At the r²SCAN level, La3Mg3IrPd2 (#189) shows a free-carrier plasma energy without interband screening of 2.98 eV, a smallest principal value of unscreened ħω_p of 2.70 eV, a lowest plasmon energy of 7.96 eV, a LSPR quality factor −ε′/ε″ (λ = 633 nm) of 0.57, a percentage of solar radiation absorbed by an opaque slab of 40 % and a visible light transmittance of a 10 nm film of 40 %.

At the r²SCAN level, Sr2PdCuAl4 (#38) shows a free-carrier plasma energy without interband screening of 4.24 eV, a smallest principal value of unscreened ħω_p of 3.62 eV, a lowest plasmon energy of 12.35 eV, a LSPR quality factor −ε′/ε″ (λ = 633 nm) of 0.27, a percentage of solar radiation absorbed by an opaque slab of 41 % and a visible light transmittance of a 10 nm film of 38 %.

At the r²SCAN level, TiPd5Cu2 (#139) shows a free-carrier plasma energy without interband screening of 2.71 eV, a smallest principal value of unscreened ħω_p of 2.42 eV, a lowest plasmon energy of 8.28 eV, a LSPR quality factor −ε′/ε″ (λ = 633 nm) of 0.22, a percentage of solar radiation absorbed by an opaque slab of 33 % and a visible light transmittance of a 10 nm film of 13 %.

At the r²SCAN level, La2Ni3PdP4 (#115) shows a free-carrier plasma energy without interband screening of 3.54 eV, a smallest principal value of unscreened ħω_p of 2.66 eV, a lowest plasmon energy of 16.36 eV, a percentage of solar radiation absorbed by an opaque slab of 48 %, a visible light transmittance of a 10 nm film of 32 % and a width of the hyperbolic region of 0.00 eV.

At the r²SCAN level, Sr2CoAsN (#123) shows a free-carrier plasma energy without interband screening of 2.93 eV, a smallest principal value of unscreened ħω_p of 1.88 eV, a lowest plasmon energy of 9.91 eV, a percentage of solar radiation absorbed by an opaque slab of 64 %, a visible light transmittance of a 10 nm film of 46 % and a width of the hyperbolic region of 0.34 eV.

At the r²SCAN level, Sc6Pd5Ga (#65) shows a free-carrier plasma energy without interband screening of 4.95 eV, a smallest principal value of unscreened ħω_p of 4.63 eV, a lowest plasmon energy of 11.93 eV, a LSPR quality factor −ε′/ε″ (λ = 633 nm) of 0.65, a percentage of solar radiation absorbed by an opaque slab of 40 % and a visible light transmittance of a 10 nm film of 55 %.

According to r²SCAN, LaZrTaIr2 (#119) has a free-carrier plasma energy without interband screening of 4.03 eV, a smallest principal value of unscreened ħω_p of 2.87 eV, a lowest plasmon energy of 13.12 eV, a percentage of solar radiation absorbed by an opaque slab of 47 %, a visible light transmittance of a 10 nm film of 24 % and a width of the hyperbolic region of 0.00 eV.

At the r²SCAN level, ScZn11Ga (#12) shows a free-carrier plasma energy without interband screening of 5.65 eV, a smallest principal value of unscreened ħω_p of 5.08 eV, a lowest plasmon energy of 12.80 eV, a LSPR quality factor −ε′/ε″ (λ = 633 nm) of 0.00, a percentage of solar radiation absorbed by an opaque slab of 32 % and a visible light transmittance of a 10 nm film of 9 %.

According to r²SCAN, ZrNiPt2 (P4/mmm) has a free-carrier plasma energy without interband screening of 2.46 eV, a lowest plasmon energy of 13.67 eV, a percentage of solar radiation absorbed by an opaque slab of 42 %, a visible light transmittance of a 10 nm film of 11 %, a width of the hyperbolic region of 0.00 eV and an interband ε2 averaged over 800–2500 nm of 17.

According to r²SCAN, Mg8Pd2In (#12) has a free-carrier plasma energy without interband screening of 5.34 eV, a smallest principal value of unscreened ħω_p of 4.98 eV, a lowest plasmon energy of 10.23 eV, a LSPR quality factor −ε′/ε″ (λ = 633 nm) of 1.7, a percentage of solar radiation absorbed by an opaque slab of 18 % and a visible light transmittance of a 10 nm film of 25 %.

At the r²SCAN level, Ni7GaAs2Te2 (#139) shows a free-carrier plasma energy without interband screening of 4.73 eV, a smallest principal value of unscreened ħω_p of 1.56 eV, a lowest plasmon energy of 18.37 eV, a LSPR quality factor −ε′/ε″ (λ = 633 nm) of 0.55, a percentage of solar radiation absorbed by an opaque slab of 32 % and a visible light transmittance of a 10 nm film of 26 %.

At the r²SCAN level, bct Sn (#139) shows a free-carrier plasma energy without interband screening of 11.39 eV, a smallest principal value of unscreened ħω_p of 10.92 eV, a lowest plasmon energy of 13.17 eV, a LSPR quality factor −ε′/ε″ (λ = 633 nm) of 2.2, a percentage of solar radiation absorbed by an opaque slab of 12 % and a visible light transmittance of a 10 nm film of 13 %.

At the r²SCAN level, Sc2IrPd (P4/mmm) shows a free-carrier plasma energy without interband screening of 5.35 eV, a smallest principal value of unscreened ħω_p of 4.50 eV, a lowest plasmon energy of 11.36 eV, a LSPR quality factor −ε′/ε″ (λ = 633 nm) of 0.23, a percentage of solar radiation absorbed by an opaque slab of 41 % and a visible light transmittance of a 10 nm film of 39 %.

At the r²SCAN level, Zr2Rh6B (#225) shows a free-carrier plasma energy without interband screening of 4.81 eV, a lowest plasmon energy of 10.64 eV, a percentage of solar radiation absorbed by an opaque slab of 45 %, a visible light transmittance of a 10 nm film of 20 % and an interband ε2 averaged over 800–2500 nm of 28.

According to r²SCAN, Sc5Cu2Ga5 (#12) has a free-carrier plasma energy without interband screening of 3.08 eV, a smallest principal value of unscreened ħω_p of 2.77 eV, a lowest plasmon energy of 14.32 eV, a percentage of solar radiation absorbed by an opaque slab of 45 %, a visible light transmittance of a 10 nm film of 22 % and a width of the hyperbolic region of 0.00 eV.

According to r²SCAN+rVV10, AgCuGe2Te4 (#42) has a free-carrier plasma energy without interband screening of 2.95 eV, a smallest principal value of unscreened ħω_p of 1.10 eV, a lowest plasmon energy of 14.79 eV, a percentage of solar radiation absorbed by an opaque slab of 61 %, a visible light transmittance of a 10 nm film of 51 % and a width of the hyperbolic region of 0.76 eV.

At the r²SCAN level, Ca3Ag3Zn2 (#63) shows a free-carrier plasma energy without interband screening of 3.94 eV, a smallest principal value of unscreened ħω_p of 2.75 eV, a lowest plasmon energy of 8.94 eV, a LSPR quality factor −ε′/ε″ (λ = 633 nm) of 1.1, a percentage of solar radiation absorbed by an opaque slab of 25 % and a visible light transmittance of a 10 nm film of 36 %.

At the r²SCAN level, La2ScNiIr2Sn3 (#38) shows a free-carrier plasma energy without interband screening of 2.75 eV, a smallest principal value of unscreened ħω_p of 2.31 eV, a lowest plasmon energy of 14.10 eV, a percentage of solar radiation absorbed by an opaque slab of 46 %, a visible light transmittance of a 10 nm film of 21 % and a width of the hyperbolic region of 0.00 eV.

According to r²SCAN, BaCu5Al2 (#71) has a free-carrier plasma energy without interband screening of 5.27 eV, a smallest principal value of unscreened ħω_p of 4.08 eV, a lowest plasmon energy of 11.34 eV, a LSPR quality factor −ε′/ε″ (λ = 633 nm) of 1.9, a percentage of solar radiation absorbed by an opaque slab of 26 % and a visible light transmittance of a 10 nm film of 41 %.

According to r²SCAN, SrLaGe3 (#63) has a free-carrier plasma energy without interband screening of 3.02 eV, a smallest principal value of unscreened ħω_p of 2.18 eV, a lowest plasmon energy of 13.14 eV, a LSPR quality factor −ε′/ε″ (λ = 633 nm) of 0.21, a percentage of solar radiation absorbed by an opaque slab of 47 % and a visible light transmittance of a 10 nm film of 38 %.

According to r²SCAN+rVV10, ordered TaTe0.5S1.5 (#44) has a free-carrier plasma energy without interband screening of 2.36 eV, a smallest principal value of unscreened ħω_p of 0.63 eV, a lowest plasmon energy of 20.82 eV, a percentage of solar radiation absorbed by an opaque slab of 69 %, a visible light transmittance of a 10 nm film of 63 % and a width of the hyperbolic region of 0.51 eV.

According to r²SCAN, Ca6RhGa2 (#189) has a free-carrier plasma energy without interband screening of 2.47 eV, a smallest principal value of unscreened ħω_p of 1.94 eV, a lowest plasmon energy of 11.10 eV, a LSPR quality factor −ε′/ε″ (λ = 633 nm) of 0.70, a percentage of solar radiation absorbed by an opaque slab of 38 % and a visible light transmittance of a 10 nm film of 39 %.

At the r²SCAN+rVV10 level, Y8C3O (#166) shows a free-carrier plasma energy without interband screening of 2.73 eV, a smallest principal value of unscreened ħω_p of 1.60 eV, a lowest plasmon energy of 12.89 eV, a percentage of solar radiation absorbed by an opaque slab of 58 %, a visible light transmittance of a 10 nm film of 52 % and a width of the hyperbolic region of 0.00 eV.

At the r²SCAN level, MoCr4Al (#216) shows a free-carrier plasma energy without interband screening of 4.69 eV, a lowest plasmon energy of 21.03 eV, a percentage of solar radiation absorbed by an opaque slab of 37 %, a visible light transmittance of a 10 nm film of 10 % and an interband ε2 averaged over 800–2500 nm of 34.